Simulation summary

compound; space group; case; lab value; theory; remark; result
film of tetragonal Sn(100) on Cu3Au-type PaIr3(111); -; -; -; r2SCAN+rVV10; -; "ideal work of separation 2.71 J m⁻²; d_min (film–substrate) 2.68 Å; Φ(film) − Φ(substrate) -0.156 eV"
Co2Cu; P-3m1, trigonal; -; -; DFT-r2SCAN; -; "bulk resistivity times mean free path along the axis where the product is largest 9.16 ×10⁻¹⁶ Ω m²; spin polarization of the current 59 %"
Ra(IO3)2; C2/c; -; -; DFT-r2SCAN; -; "minimum iodine–oxygen bond distance d_min 1.81 Å; minimum radium–oxygen bond distance d_min 2.84 Å"
Sr2LaV3O9; C2/m, monoclinic; -; -; r2SCAN+U; -; "E_hull 8 meV atom⁻¹; density 5.80 g/cm³"
KAuF4; I4/mcm, tetragonal; -; -; DFT-r2SCAN; -; lowest zone-centre optic mode frequency (negative when imaginary) 54.69 cm^-1
Sr2Pt4AuSb3; P-4m2, tetragonal; -; -; DFT-r2SCAN; -; "mean Sr Bader volume 18.9 Å3; mean Pt Bader volume 25.1 Å3; mean Au Bader volume 22.5 Å3; mean Sb Bader volume 22.5 Å3"
TiRuO4; Cmmm, orthorhombic; -; -; DFT-r2SCAN; -; "shear modulus G 110 GPa; modulus of elasticity 288 GPa"
ordered LaRh2Ge0.5Si1.5; P-4m2, tetragonal; -; -; DFT-r2SCAN; -; "imaginary part of the interband dielectric function at 3 eV 11; imaginary part of the interband dielectric function at 5 eV 9.1"
Ti3NiAl2N; Fd-3m; neutral Ti vacancy, Ti-rich; -; DFT-r2SCAN; -; "E_f (unrelaxed) 4.33 eV; ΔM_net 0.0 Bohr magnetons"
ordered WFe3Si0.5Ge1.5; I4mm, tetragonal; biaxial ε∥ = +1.2%, (001) plane; -; PET-OMAD-S (machine-learned potential); -; "energy difference ΔE with respect to the unstrained lattice 3.597 meV atom⁻¹; average in-plane normal stress (+ tensile, − compressive) 4.033 GPa"
NaInS2; P-4m2, tetragonal; -; NaInS2 (R-3m): band gap 2.3 eV; DFT-HSE06; -; calculated energy band gap 2.64 eV
YbPt3; Pm-3m, cubic; -; -; DFT-r2SCAN; -; "cohesive energy per atom 5.64 eV atom⁻¹; density 18.69 g/cm³; formation energy per atom including spin-orbit coupling -0.869 eV atom⁻¹"
Pb4Eu3BiO14; R-3m, rhombohedral; -; -; r2SCAN shifted to the HSE06 gap; -; "calculated absorption onset energy minus bandgap 0.21 eV; direct absorption onset at α = 10 μm⁻¹ 3.87 eV; direct optical absorption coefficient α at λ = 589 nm 0.00 per μm; ideal solar cell efficiency for a 0.5 μm thick absorber with direct absorption only 9.5 %"
TmFeO3; Pnma; -; density 8.155 g/cm³ (single crystal, X-ray density, X-ray diffraction); r2SCAN+U; -; "density 8.27 g/cm³; decomposition energy ΔEd (compound minus competing phases) -24 meV atom⁻¹"
BaSrMnWO6; F-43m, cubic; -; -; DFT-HSE06; -; "electronic contribution to the dielectric constant 4.31; refractive index 2.08; optical birefringence 0.000; reflectivity below the band gap 0.122; high-frequency polarizability α∞ 16.9 Å³ per formula unit"
AsFBr2; Cm; -; -; DD-RSH-CAM; -; calculated energy band gap 4.82 eV
La2RuSe; P4mm, tetragonal; -; -; r2SCAN+rVV10; -; "reflectance (λ = 450 nm) 28 %; reflectance (λ = 550 nm) 36 %; reflectance (λ = 633 nm) 46 %; reflectance (λ = 650 nm) 48 %"
BaSrCd2O2S2; P3m1; -; -; DFT-r2SCAN; -; "DOS effective mass md* of the conduction band 0.28 mₑ; conduction-band effective DOS at room temperature 3.7e+18 cm⁻³; energy offset of the second conduction band from the first 0.64 eV; hole effective mass 1.8 mₑ; valence band DOS mass 2.7 mₑ; VB effective density of states at room temperature 1.1e+20 cm⁻³"
CuCoF4; I4/mcm, tetragonal; -; -; r2SCAN+U; -; "minimum copper–fluorine bond distance d_min 1.91 Å; minimum cobalt–fluorine bond distance d_min 2.17 Å"
NaCrF6; Pnma, orthorhombic; -; -; r2SCAN+U shifted to the HSE06 gap; -; "refractive index na at 589 nm 1.72; index of refraction along b at a wavelength of 589 nm 1.68; refractive index nc at 589 nm 1.79"
aurivilliusite (Hg2OI); -; -; -; r2SCAN+rVV10; -; "DOS effective mass md* of the conduction band 0.72 mₑ; conduction-band effective DOS at room temperature 1.5e+19 cm⁻³; energy offset of the second conduction band from the first 0.83 eV; hole effective mass 0.99 mₑ; valence band DOS mass 2.4 mₑ; VB effective density of states at room temperature 9.6e+19 cm⁻³"
glassy W25O75; -; nitrogen replacing oxygen (NO), averaged over sites; -; DFT-HSE06; "this method failed its lab check; a learned potential made the glass"; "donor level (0/+1) above Ev 2.95 eV; donor level (0/+1) below Ec 0.82 eV; acceptor level (-1/0) above Ev 1.91 eV; acceptor level (-1/0) below Ec 1.85 eV; transition level (-1/+1) above Ev 2.43 eV; transition level (-1/+1) below Ec 1.34 eV"
cubic CaSiO3 perovskite; Pm-3m; Au substituting for Ca, 1 in 8; -; LDA (VWN); doubtful: the moment doesn't fit the electron count, so bands are partly filled on this k-mesh; "net spin magnetic moment per cell 0.767 Bohr magnetons; maximum site-projected spin moment 0.290 Bohr magnetons"
HfRuGa5; P4/mmm, tetragonal; -; -; DFT-r2SCAN; -; "real part of the dielectric constant at a wavelength of 633 nm 0.81; imaginary dielectric function ε2(633 nm) 19"